DFT results

At the DFT (r2SCAN) level, SrTeO3 (P21/c) (at 600 K) shows a lattice thermal conductivity of 1.1 W m-1 K-1, a κL (isotopically pure) of 1.2 W m-1 K-1, a phonon thermal conductivity for a grain size of 100 nm of 1.0 W m-1 K-1, a lattice thermal diffusivity (D_lat) of 0.51 mm²/s, a constant-volume heat capacity of 2.26 MJ/(m³ K) and a heat-capacity-weighted relative anharmonic linewidth (% of phonon frequency) of 7.6.

According to DFT (r2SCAN), Bi2BaO6 (P-31m) (temp. 600 K) has a κ_lat (a axis) of 2.5 W m-1 K-1, a lattice thermal conductivity along [010] of 2.5 W m-1 K-1 and a c-axis phonon thermal conductivity kph of 1.3 W m-1 K-1.

At the DFT (r2SCAN) level, La4CaSi3O13 (P63) (temp. 600 K) shows a κ_lat (a axis) of 1.3 W m-1 K-1, a lattice thermal conductivity along [010] of 1.3 W m-1 K-1 and a c-axis phonon thermal conductivity kph of 1.3 W m-1 K-1.

According to r2SCAN+rVV10, ZrNI (R-3m) (temp. 600 K) has a κ_lat (a axis) of 7.4 W m-1 K-1, a lattice thermal conductivity along [010] of 7.4 W m-1 K-1 and a c-axis phonon thermal conductivity kph of 0.83 W m-1 K-1.